First-principles data

Q: What does r2SCAN+SOC give for Sr2CaO3 [P-3m1]?
A: The energy separation between the VBM and the split-off band is 0.054 eV, the spin splitting of the valence band is 0.00 meV, the spin-splitting parameter α of the valence band is 0.00 eV Å, the spin splitting Δ_CB is 0.00 meV and the conduction-band spin-splitting coefficient α is 0.00 eV Å.

Task: estimate the r2SCAN+SOC result for Ba3Se2S [Immm].
Answer: energy separation between the VBM and the split-off band 0.34 eV, spin splitting of the valence band 0.00 meV, spin-splitting parameter α of the valence band 0.00 eV Å, spin splitting Δ_CB 0.00 meV and conduction-band spin-splitting coefficient α 0.00 eV Å